crystal  symmetry  theory  formation energy [eV/atom]
KCe2CuS4  Cmcm, no. 63  r2SCAN  -1.91